Computed values

tetragonal FeCo2Ge (P4/mmm, No. 123) was studied in r2SCAN, where its shear modulus of elasticity equals 101 GPa, its modulus of elasticity equals 258 GPa, its Poisson ratio equals 0.28, its crystallographic density Dx equals 8.77 g/cm³, its modulus of hydrostatic compression equals 198 GPa and its universal anisotropy index A^U equals 0.49.